CaNd4Sb4Te in I4/mmm by r²SCAN → cell volume V (20 atoms) 656.4 Å³, volume per atom 32.82 Å³
wurtzite CdSe in P63mc by rev-vdW-DF2 → volume of the unit cell 119.2 Å³, number of atoms in the cell 4
SrMgGa2Al in I-4m2 by PBEsol+D3(BJ) → volume of the conventional unit cell 210.7 Å³, number of atoms in the cell 10, volume per atom 21.07 Å³
Sn2GeSi in Cm by GGA-PBEsol → cell volume V 175.1 Å³, number of formula units Z 2
BaCaO2 in Pnma by r²SCAN → volume of the conventional unit cell (16 atoms) 281.8 Å³
CaIrO3-type MgGeO3 by r²SCAN → unit cell volume (20 atoms) 182.0 Å³, volume per atom 9.100 Å³
FePt4 in I4/m by r²SCAN → conventional cell volume (10 atoms) 148.4 Å³
ZrTi3B2 in P-1 by r²SCAN → cell volume V 167.7 Å³, number of atoms in the cell 12
TiSi3C4 in Cm by PET-OMAD-S (machine-learned potential) → unit cell volume 162.4 Å³, number of formula units Z 2, volume per atom 10.15 Å³
LuB2C2 in P4/mbm by r2SCAN+rVV10 → conventional cell volume (10 atoms) 96.10 Å³
VNbAs2Cl2 in P2/m by PET-OMat-S (machine-learned potential) → conventional cell volume (Z = 1) 126.5 Å³
AuPbBi in I4mm by r2SCAN+rVV10 → unit-cell volume (6 atoms) 155.7 Å³, volume per atom 25.95 Å³
2H-CuGaO2 in P63/mmc by GGA-PBEsol → unit cell volume 87.82 Å³, number of atoms in the cell 8
RhPdSn2 in Pmc21 by r²SCAN → unit cell volume (Z = 2) 152.2 Å³
Hf2SnSb3 in P-4m2 by r²SCAN → cell volume (Z = 1) 142.8 Å³, volume per atom 23.79 Å³
SrPbW2Se8 in I-4 by HSE → volume of the unit cell 718.2 Å³, number of atoms in the cell 24
CuInCl4 in P2/m by PET-OMAD-S+D3(BJ) (machine-learned potential) → unit-cell volume (Z = 1) 126.5 Å³
Pb7SnTe8 in Fm-3m by BEEF-vdW → unit cell volume (Z = 4) 2321 Å³, volume per atom 36.26 Å³
BaCuO2 in Cmcm by PET-OMAD-S (machine-learned potential) → volume of the unit cell (Z = 4) 259.5 Å³, volume per atom 16.22 Å³
TiNi9Ga2 in P4/mmm by r²SCAN → unit cell volume (12 atoms) 133.9 Å³
Sr3CoMnO7 in I4mm by r²SCAN → conventional cell volume 291.8 Å³, number of formula units Z 2, volume per atom 12.16 Å³
RbBaRhF6 in F-43m by DFT-LDA → volume of the conventional unit cell 514.3 Å³, number of atoms in the cell 36
SrCu3O4 in Cmmm by r²SCAN → unit cell volume (16 atoms) 212.5 Å³, volume per atom 13.28 Å³
LiAgS in F-43m by r²SCAN → unit cell volume (Z = 4) 214.3 Å³
Cs2MgGe3Se8 in P212121 by rev-vdW-DF2 → unit cell volume (Z = 4) 1730 Å³, volume per atom 30.90 Å³
KCaCoH6 in F-43m by LAK → volume of the conventional unit cell (Z = 4) 396.2 Å³
RbInAsH in P63mc by PET-OMAD-S (machine-learned potential) → volume of the unit cell 205.6 Å³, number of formula units Z 2
Na2TaNbO6 in R3 by r2SCAN+rVV10 → volume of the unit cell (hexagonal axes) 356.9 Å³, number of formula units Z 3, volume per atom 11.90 Å³
NaIn4As3 in R-3m by r2SCAN+rVV10 → cell volume V (hexagonal axes) 662.2 Å³, number of atoms in the cell 24
Sc3SnN2 in P63/mmc by rMS-RPBEl → cell volume 183.8 Å³, number of formula units Z 2
Sr4Hf4Pb4BiAs in P1 by AM05 → cell volume (14 atoms) 398.9 Å³, volume per atom 28.49 Å³
LaTh3C3N in Pm-3m by GGA-PBE → volume of the conventional unit cell (Z = 1) 151.0 Å³, volume per atom 18.88 Å³